DFT results

Formula; Space group; Method; Remark; Result
SnNi3; P63/mmc, hexagonal; r2SCAN; -; "unit cell volume 100.2 Å³; number of atoms in the cell 8"
CuMo2Cl7; P21/m; r2SCAN; -; "unit cell volume 526.6 Å³; number of formula units Z 2; volume per atom 26.33 Å³"
NaCs3S; Pm-3m, cubic; PBEsol; -; "cell volume 307.3 Å³; number of formula units Z 1; volume per atom 61.46 Å³"
Y2Au2SiGe; Cm; PET-OMAD-S (machine-learned potential); -; "unit-cell volume 479.8 Å³; number of formula units Z 4; volume per atom 19.99 Å³"
La3YSc2Se3S3; Cm; BEEF-vdW; -; "unit cell volume (Z = 2) 570.7 Å³; volume per atom 23.78 Å³"
Ti2CrCuS6; Cm, monoclinic; r2SCAN; -; "unit cell volume 372.6 Å³; number of atoms in the cell 20"
Ba3InN; C2/m; r2SCANh; -; "conventional cell volume (20 atoms) 727.8 Å³; volume per atom 36.39 Å³"
CoTi2Zr; P4/mmm, tetragonal; r2SCAN; -; "unit cell volume 66.36 Å³; number of formula units Z 1; volume per atom 16.59 Å³"
Be2Cd6Se5Te3; P3m1, trigonal; PET-OMAD-S (machine-learned potential); -; "volume of the unit cell (16 atoms) 438.0 Å³; volume per atom 27.37 Å³"
Ba2Ge2As3P; C2, monoclinic; r2SCAN; -; "cell volume V 445.8 Å³; number of formula units Z 2"
AuCdI3; Fddd, orthorhombic; PBE; -; "unit cell volume 8933 Å³; number of formula units Z 16"
Nb2BP; P63/mmc, hexagonal; HSE06; -; unit-cell volume (Z = 2) 111.3 Å³
V4C2SnGe; P-6m2, hexagonal; PBEsol; -; "conventional cell volume 98.52 Å³; number of formula units Z 1"
AlPTe2Se2; P1; vdW-DF3-opt1; doubtful: it relaxed to a cell whose proportions differ from the given one's by over 8%; conventional cell volume (Z = 1) 170.0 Å³
CuIr2Mg3; Cmmm, orthorhombic; r2SCAN; -; volume of the conventional unit cell (Z = 2) 177.1 Å³
Cd3ZnSe4; P-4m2; r2SCAN; -; "cell volume V 217.7 Å³; number of formula units Z 1; volume per atom 27.21 Å³"
K5PS4Cl2; Amm2, orthorhombic; PBEsol; -; "cell volume V (Z = 2) 719.5 Å³; volume per atom 29.98 Å³"
RhSr; Pnma, orthorhombic; r2SCAN; -; "unit-cell volume 219.2 Å³; number of atoms in the cell 8"
Be2TeS; I-42d, tetragonal; HSE06+D3; -; "volume of the unit cell 275.0 Å³; number of formula units Z 4"
Fe2ThP2; P3221, trigonal; r2SCAN; -; "conventional cell volume (15 atoms) 237.4 Å³; volume per atom 15.83 Å³"
Pb2GeGa5; P3m1; PET-MAD-S 1.6 (machine-learned potential); -; "unit cell volume 199.3 Å³; number of formula units Z 1; volume per atom 24.91 Å³"
Mn19Pr5B2C4; P6/mmm, hexagonal; PBE; -; "unit-cell volume 394.5 Å³; number of formula units Z 1; volume per atom 13.15 Å³"
hexagonal La2O3; P-3m1, trigonal; r2SCAN; -; "volume of the unit cell 81.90 Å³; number of atoms in the cell 5"
Mn2SrAs2; P-3m1, trigonal; BEEF-vdW; -; "unit cell volume 117.4 Å³; number of atoms in the cell 5"
Sm2CaSe4; I-42d, tetragonal; HSEsol; -; "unit cell volume 667.5 Å³; number of atoms in the cell 28"
MnTc2VO8; Cmcm; PBE+U; -; "unit cell volume 524.6 Å³; number of atoms in the cell 48"
NpP; Pm-3m, cubic; r2SCAN; -; cell volume V (Z = 1) 41.70 Å³
In2RhLi; Fm-3m, cubic; rSCAN; -; "unit cell volume 270.3 Å³; number of atoms in the cell 16"
Zn2Hg3Te5; I-4m2, tetragonal; HSE06; -; "conventional cell volume 653.7 Å³; number of formula units Z 2; volume per atom 32.68 Å³"
SnZr2N; P63/mmc, hexagonal; MACE-MPA-0 (machine-learned potential); -; "unit-cell volume 139.2 Å³; number of formula units Z 2; volume per atom 17.40 Å³"
PtSnS4; Imma, orthorhombic; PBEsol; -; volume of the conventional unit cell (24 atoms) 525.1 Å³
V4C2SnPb; P-6m2, hexagonal; PBEsol; -; "cell volume 108.5 Å³; number of atoms in the cell 8"